Calculated properties

| Compound | Symmetry | System | Method | Remark | Result |
|---|---|---|---|---|---|
| YAgPb | P6̄2m | - | r²SCAN | - | ε1 at 633 nm 11; Im(ε) at 633 nm 21 |
| RaCrTeO₆ | C2 | - | r²SCAN | - | Vzz(Te) 9.89 ×10²¹ V/m²; (Vxx − Vyy)/Vzz at the Te site 0.07 |
| La₂Co₂Zn₂C | C2/m | - | r²SCAN | - | net magnetization 0.0 μB per atom |
| Zr₃NiO | Cmcm | calculated at 600 K | r²SCAN | metallic, and in good metals electrons carry most of the heat; by r2SCAN, their part is 11 W/(m K) at 300 K; the lattice part leaves out scattering by electrons, so may be too high | phonon thermal conductivity 3.7 W/m·K; monoisotopic lattice thermal conductivity 3.7 W/m·K; lattice thermal conductivity κL for 100 nm grains 2.8 W/m·K; phononic thermal diffusivity 1.4 mm²/s; constant-volume volumetric heat capacity ρc_v 2.52 MJ/(m³ K); heat-capacity-weighted anharmonic phonon linewidth as a percentage of frequency 3.8 |
| marcasite-type ruthenium dinitride | - | - | OFR2 | - | formation enthalpy 0.1 eV per atom |
| GaAl₂N₃ | I4/mmm | at 10 GPa | PET-MAD-S 1.6 (machine-learned potential) | - | lowest optical phonon frequency at Γ (imaginary shown as negative) 214.8 cm⁻¹; lattice thermal conductivity at room temperature, averaged over x, y and z 31.07 W/m·K; in-plane (⊥ c) lattice thermal conductivity at room temperature 33.87 W/m·K; lattice thermal conductivity κL along c at room temperature 25.45 W/m·K; average κL at room temperature (isotopically pure) 31.35 W/m·K |
| Ce₃BeCrS₇ | P6₃ | calculated at 600 K | r²SCAN | - | lattice contribution to the thermal conductivity parallel to a 1.0 W/m·K; κL,b 1.0 W/m·K; κL along c 1.9 W/m·K |
| Mn₃H₁₃P₇O₁₇ | P1 | - | r2SCAN+U+rVV10 | - | exfoliation energy 6.9 meV/Å^2 |
| K3NaTe2 | Ibam | - | r2SCAN+rVV10 | - | average volume per atom 38 Å3/atom |
| KNp(SO₄)₂ | P1̄ | - | r2SCAN+U | - | average Bader volume of K 18.1 Å^3; average Bader volume of Np 18.5 Å^3; average Bader volume of S 3.4 Å^3; average Bader volume of O 14.5 Å^3 |
| Hf3MoN6 | Cmc21 | - | r²SCAN | - | ρ_calc 9.81 g cm⁻³; energy relative to competing phases 53 meV per atom; cohesive energy per atom 6.77 eV per atom |
| Hf3Pt4Bi2Sb2 | I-42m | electrons | HSE06+SOC | - | (S²σ/τ)_max at room temperature subject to abs(S) ≥ 100 μV/K 3.0 ×10¹⁰ W/(m K² s); (S²σ/τ)_max at T = 600 K subject to abs(S) ≥ 100 μV/K 7.6 ×10¹⁰ W/(m K² s); (S²σ/τ)_max at T = 900 K subject to abs(S) ≥ 100 μV/K 18 ×10¹⁰ W/(m K² s) |
| Y5SbTe4 | I4/m | - | r2SCAN+rVV10 | - | modulus of rigidity (G) 30 GPa; modulus of elasticity 79 GPa |
| InGaAl₂N₄ | R3m | biaxially strained by -1.2% in the (0001) plane | r²SCAN | - | unit-cell edge length a 3.179 Å; c-axis length 32.04 Å; ρ_calc 5.233 g cm⁻³; mean nearest-neighbor separation 1.918 Å; min. Ga–1NN distance 1.914 Å; distance from Ga to its farthest first-shell neighbor 1.956 Å |
| YMgCrS₄ | Imma | calculated at 300 K | r²SCAN | - | phonon thermal conductivity 8.8 W/m·K; monoisotopic lattice thermal conductivity 8.8 W/m·K; lattice thermal conductivity κL for 100 nm grains 4.4 W/m·K; phononic thermal diffusivity 5.1 mm²/s; constant-volume volumetric heat capacity ρc_v 1.71 MJ/(m³ K); heat-capacity-weighted anharmonic phonon linewidth as a percentage of frequency 1.0 |
| Ca₂MgN₂ | P2₁/c | calculated at 300 K | r²SCAN | - | κL ∥ a (within one 100 nm grain) 3.7 W/m·K; intragranular κ_lat along the b axis (grain size 100 nm) 4.5 W/m·K; κL ∥ c (within one 100 nm grain) 4.8 W/m·K |